Computed values

Formula  Symmetry  Method  Remark  Result
CoMn₂Ge₂  P-6m2, hexagonal  DFT-r2SCAN  -  highest magnetic moment on any atom 3.63 μB; saturation magnetization 0.00 T; absolute spin polarisation at the Fermi level 0.0 %; energy of the lowest non-ferromagnetic order relative to the ferromagnetic state -15.5 meV per magnetic atom
Ti₄Ba₃F₁₈  P-1, triclinic  DFT-r2SCAN  the magnetic order is undecided  highest magnetic moment on any atom 0.72 μB; saturation magnetization 0.11 T